DFT results

Task: estimate the HSEsol result for cubic Cu3AsSe4 (P-43m) (at 1.5 GPa).
Answer: minimum optical phonon frequency ω_min at the Γ point (imaginary modes negative) 56.58 cm⁻¹

Task: estimate the r²SCAN + spin-orbit coupling result for monoclinic Cd3AsI3 (Pm).
Answer: valence-band spin splitting Δ_v 0.00 meV, linear spin-splitting coefficient for holes 0.08 eV Å, CB spin splitting 0.00 meV and spin-splitting strength α in the conduction band 0.25 eV Å

Task: estimate the r²SCAN+rVV10 result for Rb2KAg3As2 (R-3m).
Answer: hole effective mass m_h* in the (001) plane 1.4 mₑ and m*_h,∥c 1.2 mₑ

Q: What does r2SCAN meta-GGA give for CaPt2Ga (R-3m)?
A: The ρλ figure of merit along the worst transport axis is 23.6 ×10⁻¹⁶ Ω m².

Task: estimate the r2SCAN meta-GGA result for tetragonal Pd5CuAl4 (P4/mmm).
Answer: CIELAB lightness L* 83, CIELAB a* 0.00, CIE b* 26 and C* (CIELAB color) 26

Task: estimate the r2SCAN meta-GGA result for hexagonal Sc6PdSn2 (P-62m).
Answer: nearest-neighbour bond length d(Sc–Pd) 2.71 angstrom and nearest-neighbour bond length d(Sc–Sn) 3.06 angstrom

Q: What does r²SCAN+rVV10 give for P-3m1 Sm2O2Se(01-11) with a Fm-3m Ag(111) overlayer?
A: The shortest interatomic distance across the interface is 2.39 angstrom and the dipole potential step across the interface is 1.18 eV.

Task: estimate the HSE06 + spin-orbit coupling result for electrons in the conduction band of orthorhombic BaLa2TiN4 (Cmcm).
Answer: thermopower S with 1e+18 carriers/cm³ at 600 K -595 μV K⁻¹, thermopower S with 1e+19 carriers/cm³ at 600 K -398 μV K⁻¹, thermopower S with 1e+20 carriers/cm³ at 600 K -210 μV K⁻¹ and thermopower S with 1e+21 carriers/cm³ at 600 K -62 μV K⁻¹

Q: What does DFT (PBEsol) give for cubic SrCaAu2 (Fm-3m) (remark: without LO-TO splitting)?
A: The highest Γ-point phonon frequency is 171 cm⁻¹.

Task: estimate the Stillinger-Weber (force field) result for orthorhombic Cd2HgSTe2 (Imm2).
Answer: bulk modulus 48 GPa

Q: What does r²SCAN+rVV10 give for the 121Sb Mössbauer spectrum of orthorhombic LaSnSb3 (Pbcm)?
A: The site-averaged isomer shift δ_IS (rel. to InSb) is -1.53 mm/s.

Task: estimate the r²SCAN+rVV10 result for P6222 NbSi2(10-10) with a Fm-3m La(111) overlayer, lattice match 3.
Answer: work of separation W_sep 3.13 J m-2, shortest interatomic distance across the interface 2.83 angstrom and contact potential difference -1.06 eV

Task: estimate the r²SCAN with HSE06 band edges result for a Mg substitutional on Cu (Mg_Cu) in orthorhombic Na2CuH3 (Cmce) (in equilibrium with the phases into which the crystal would decompose).
Answer: energy of formation for net charge +1 with the electron chemical potential at the VBM -0.72 eV, energy of formation for net charge 0 with the electron chemical potential at the VBM 1.93 eV and energy of formation for net charge -1 with the electron chemical potential at the VBM 4.59 eV

Task: estimate the HSE06 hybrid DFT result for monoclinic Li4RhSiO6 (C2).
Answer: theoretical direct band gap 1.48 eV

Task: estimate the r²SCAN+rVV10 result for monoclinic K3SiS3 (C2/m).
Answer: nearest-neighbour bond length d(Si–S) 2.14 angstrom and nearest-neighbour bond length d(K–S) 3.13 angstrom

Q: What does r²SCAN+rVV10 shifted to the HSE06 gap give for triclinic AgGaI2Br2 (P1)?
A: The RI at 589 nm (34° from the c axis) is 2.04, the 589 nm refractive index along an indicatrix axis inclined at 5° to a is 2.08 and the refractive index for 589 nm light polarised at an angle of 48° to the b-axis is 2.13.

Q: What does HSE06 hybrid DFT give for a (011) slab of monoclinic K2B12F12 (potassium dodecafluoro-closo-dodecaborate) (C2/c) (outermost layer F (out of B2F), subsurface half a plane of F, F (out of 3 F), B, B, BF, F, 2 F (out of 3 F), half a plane of F, 2 B (out of B2F) and BF, from the bulk band edges)?
A: The surface ionization potential is 8.18 eV.

Q: What does MS2 give for hexagonal Nb4C2SiSn (P-6m2)?
A: The theoretical electronic band gap is 0.00 eV.

Task: estimate the HSE06 + spin-orbit coupling result for electrons in the conduction band of orthorhombic AuInGeS3 (Cmcm).
Answer: thermopower S with 1e+18 carriers/cm³ at 300 K -361 μV K⁻¹, thermopower S with 1e+19 carriers/cm³ at 300 K -188 μV K⁻¹ and thermopower S with 1e+20 carriers/cm³ at 300 K -84 μV K⁻¹

Task: estimate the r²SCAN+rVV10 result for grumiplucite (Bi2HgS4) (C2/m).
Answer: hull distance 0.0 meV per atom, cohesive energy E_c 3.00 eV per atom, D_calc 6.99 g/cm³ and ΔE_f with SOC -0.316 eV per atom
Measurements on it find a density of 7 g/cm³ (grumiplucite, calculated from X-ray cell).

Task: estimate the r2SCAN meta-GGA result for tetragonal AgZnPO4 (silver zinc phosphate) (I-4).
Answer: elastic constant C11 109 GPa, elastic constant C12 66.2 GPa, elastic constant C13 74.1 GPa, elastic constant C33 89.6 GPa, elastic constant C44 19.8 GPa and elastic constant C66 19.8 GPa

Task: estimate the r²SCAN+rVV10 shifted to the HSE06 gap result for Ba4In2Se2S5 (P4/mbm).
Answer: photon energy hν at the 1 per micron onset of direct absorption 3.24 eV, theoretical onset energy in excess of the band gap E_g 0.10 eV, photon energy hν at the 10 per micron onset of direct absorption 3.84 eV, α_dir(589 nm) 0.00 per μm and ideal solar cell efficiency η (thickness L = 0.5 μm, direct absorption) 2.5 %

Task: estimate the r2SCAN meta-GGA result for triclinic BaAl2(P2O7)2 (P-1).
Answer: static dielectric constant ε_0 6.6

Q: What does r²SCAN + spin-orbit coupling give for electrons in the conduction band of tetragonal YB4 (yttrium tetraboride) (P4/mbm) (remark: The undoped crystal's own electrons and holes change the coefficient by 10 μV/K or more up to 10²¹ per cm³ at 300 K, up to 10²¹ at 600 K and up to 10²¹ at 900 K, and the second set's often at heavier doping and lower temperature too. Those values, of which some even have their sign reversed, hang on the overlap, and on giving electrons and holes the same relaxation time. r2SCAN can close a real gap. HSE06 gives these bands no gap)?
A: The thermopower S with 1e+18 carriers/cm³ at 300 K is 2 μV K⁻¹, the thermopower S with 1e+19 carriers/cm³ at 300 K is 2 μV K⁻¹, the thermopower S with 1e+20 carriers/cm³ at 300 K is 2 μV K⁻¹ and the thermopower S with 1e+21 carriers/cm³ at 300 K is -3 μV K⁻¹.